First-principles data

C<sub>8</sub>HKN<sub>4</sub>O<sub>2</sub> [P2<sub>1</sub>/c, monoclinic]; r2SCAN+rVV10; theoretical band gap 1.6 eV
rubidium dibromoiodate [P6<sub>3</sub>/mmc, hexagonal]; HSE06; theoretical band gap 3.0 eV